Crystal; Symmetry; Case; lab value; Method; Remark; Result
AlGaMgSeTe3; P1; -; -; r²SCAN; -; "band edge's slope at 300 K (valence edge at a fixed lattice) 0.40 meV/K; band edge's zero point shift (valence edge at a fixed lattice) 56 meV; band edge's shift at 300 K (valence edge at a fixed lattice) 145 meV"
Na2YPaTe4; P2/m; -; -; r2SCAN+rVV10; -; "mean Bader charge (Na) 0.85 e; mean Bader charge (Y) 1.82 e; mean Bader charge (Pa) 1.76 e; mean Bader charge (Te) -1.32 e"
CaCu2F8Sr; I-4; -; -; r2SCAN+U; -; "field gradient Vzz (Sr) 1.10 ×10²¹ V/m²; field gradient's asymmetry (Sr) 0.00; quadrupole coupling size (Sr) 8.11 MHz; highest NQR line (Sr) 1.35 MHz; field gradient Vzz (Ca) 0.36 ×10²¹ V/m²; field gradient's asymmetry (Ca) 0.00"
Ag4CaMgZn2; R-3m; -; -; r²SCAN; -; "width of hyperbolic range 0.00 eV; mean interband ε2 from 800 to 2500 nm 31"
AuNiPd; P4/nmm; -; -; r²SCAN; -; "quadrupole coupling size (Pd) 4.17 MHz; highest NQR line (Pd) 1.25 MHz"
BiFS2Sr; P4/nmm; Bi on the Sr site; -; r2SCAN+rVV10 with HSE06 band edges; "further charges may be stable; By its imaginary polar vibration the perfect crystal would distort at 0 K, and these numbers are for the undistorted form"; "transition level above valence band (+1/0) 1.22 eV; transition level below conduction band (+1/0) 0.00 eV"
Au3CaY; Cmcm; -; -; r²SCAN; -; "width of hyperbolic range 0.00 eV; mean interband ε2 from 800 to 2500 nm 34"
galena (lead sulfide); Fm-3m; Bi-for-Pb substitution, site fraction 1/16; undoped PbS (NaCl type, Fm-3m): band gap = 0.42 eV (300 K, direct); PBEsol; -; "calculated gap between filled and empty levels 0.000 eV; calculated widest gap near the Fermi level 0.201 eV"
Ba2Zn3As2O2; I4/mmm; -; -; r²SCAN; -; energy of formation -1.47 eV per atom
PTaV; P-62m; -; -; r²SCAN; -; "electrons per atom (filled shells, Ta 5d) 4.2; band centre from the Fermi level (filled shells, Ta 5d) -3.24 eV; electrons per atom (filled shells, V 3d) 4.1; band centre from the Fermi level (filled shells, V 3d) -1.93 eV; electrons per atom (filled shells, P 3p) 3.6; band centre from the Fermi level (filled shells, P 3p) -5.42 eV"
LiO4VY; Pmc21; -; -; r2SCAN+U; -; "density 4.84 g/cm³; energy above competing phases 122 meV/atom"
Na2S3Sn2; Cm; -; -; r2SCAN+rVV10; -; "electron mass within layers 0.87 m_e; electron density of states mass 1.9 m_e; effective density of conduction states at 300 K 6.5e+19 per cm³; distance to the next conduction band 0.41 eV; hole mass 0.93 m_e; hole mass within layers 0.68 m_e"